DFT results

compound & symmetry & theory & remark & total magnetic moment per formula unit [μB] \\
\hline
Ta8Al & R-3 & r2SCAN & - & 0.00 \\
Pd$_7$In$_5$ & P$\bar{1}$ & r2SCAN & - & 0.00 \\
NbCu$_2$Ga$_5$ & I4/mmm & r2SCAN & - & 0.00 \\
Ta3Ga & P4/nmm & r2SCAN & - & 0.00 \\
NaBaNdWO$_6$ & F$\bar{4}$3m & r2SCAN & 4f moments left out & 0.00 \\
perovskite KNiF$_3$ & - & LDA & in its own antiferromagnetic order & 0.00 \\
Fr2RbCoF6 & Immm & r²SCAN+U & - & 0.00 \\
Gd$_3$ZnO & Pm$\bar{3}$m & r2SCAN & - & 0.00 \\
Ta$_3$Zn$_3$N & Fd$\bar{3}$m & r2SCAN & - & 0.00 \\
orthorhombic BiFeO$_3$ & - & r²SCAN+U & - & 0.00 \\
tetrataenite (NiFe) & - & r2SCAN & - & 3.53 \\
CaGeAs & Cmcm & r²SCAN+rVV10 & - & 0.00 \\
Co$_2$RhTe$_6$ & C2/m & r2SCAN & - & 0.00 \\
In$_3$SbSe$_2$ & P3m1 & r²SCAN+rVV10 & - & 0.00 \\
Cr$_4$SnS$_8$ & F$\bar{4}$3m & LDA & other calculations of this phase find no net moment & 11.68 \\
Li$_2$BeF$_4$ & I$\bar{4}$2m & r²SCANh & - & 0.00 \\